## Al₄Ni₂PtW [R3m, #160], +1.5% uniaxial strain along [11-20]
PBEsol results
N(E) within ~0.2 eV of E_F: 0.558 states/eV per atom
E_strain: 1.458 meV per atom
uniaxial stress (tension positive): 2.385 GPa

## MnS₃Y [Pnma, #62]
r2SCAN results
ΔE_f: -1.65 eV per atom

## La₂Pd₅Pt [Pbam, #55]
r2SCAN results
interband contribution to ε_2 at 3 eV: 18
interband contribution to ε_2 at 5 eV: 13

## Mo₂Ta [P-3m1, #164]
r2SCAN results
DOS at the Fermi level: 0.47 per eV per atom

## Co₁₂Eu₂P₇ [P-6, #174]
r2SCAN results
calculated band gap: 0.00 eV

## Pb5ZrTi4O15 [Cmm2], Ti on Zr's site
DD-RSH-CAM results
(0/−) defect level above the top of the valence band: 3.58 eV

## ordered SnS₀.₆Se₀.₂Te₀.₂ [R3m, #160]
SevenNet-l3i5 (machine-learned potential) results
elastic constant C44: 19.06 GPa
VRH Poisson's ratio: 0.317
polycrystalline longitudinal sound velocity: 3.187 km s⁻¹
shear sound speed (polycrystalline): 1.649 km s⁻¹
Debye temperature from elastic constants: 182.4 K

## BaCrReO6 [P312]
r2SCAN+U results
calculated band gap: 1.36 eV